{"compound": "Sb3GaS3Se3", "space_group": "R3", "system": "on the lattice of In3GaS3Se3", "method": "r2SCAN", "calculated smallest direct gap [eV]": 1.305}
{"compound": "InNaCl2F2", "space_group": "P2/c", "method": "r²SCAN shifted to the HSE06 gap", "onset of direct absorption at 1 per μm [eV]": 5.10, "calculated onset above band gap [eV]": 0.13, "onset of direct absorption at 10 per μm [eV]": 6.08, "direct absorption at 589 nm [per μm]": 0.00, "efficiency of an ideal solar cell 0.5 μm thick by direct absorption [%]": 0.0}
{"compound": "Sn2AlSc6", "space_group": "P-62m", "method": "r2SCAN", "mean field temperature [K]": 781, "Curie Weiss temperature [K]": 778, "magnon bandwidth [meV]": 783}
{"compound": "C12H14O4S", "space_group": "P21", "method": "r²SCAN+rVV10", "distance to the next valence band [eV]": 0.00}